Simulation summary

| Crystal | Symmetry | Theory | Result |
|---|---|---|---|
| Mg2OSe | Pmmn | r²SCAN | cell volume 120.6 Å³; number of formula units Z 2 |
| SrSiN2 | Cmce | r²SCAN | cell volume (32 atoms) 439.4 Å³ |
| Na4Br3Cl | Pm-3m | rSCAN | cell volume 201.8 Å³; number of formula units Z 1 |
| Zr2TaC2N | P-3m1 | r²SCAN | cell volume (6 atoms) 72.20 Å³ |